## ZnInGeAs$_{3}$ (Cm), magnesium on the indium site
r2SCAN+rVV10 with HSE06 band edges results
transition level above valence band (0/-1): 0.05 eV
transition level below conduction band (0/-1): 0.26 eV

## TeSO$_{4}$ (Ima2), missing oxygen atom, site 8c at 0.07 0.64 0.5
HSE06 results
remark: further charges may be stable; By its imaginary polar vibration the perfect crystal would distort at 0 K, and these numbers are for the undistorted form
transition level above valence band (+2/+1): 1.63 eV
transition level below conduction band (+2/+1): 2.73 eV
transition level above valence band (+1/0): 2.03 eV
transition level below conduction band (+1/0): 2.33 eV
transition level above valence band (0/-2): 2.83 eV
transition level below conduction band (0/-2): 1.53 eV

## BaZrO$_{3}$ (I4/mcm), nickel on the zirconium site
r2SCAN with HSE06 band edges results
remark: further charges may be stable
transition level above valence band (+2/0): 0.84 eV
transition level below conduction band (+2/0): 3.86 eV
transition level above valence band (0/-2): 1.68 eV
transition level below conduction band (0/-2): 3.02 eV

## Bi2Te2O5(TeO3)2 (P21/c), interstitial H
r2SCAN with HSE06 band edges results
remark: further charges may be stable
transition level above valence band (+1/-1): 2.98 eV
transition level below conduction band (+1/-1): 1.09 eV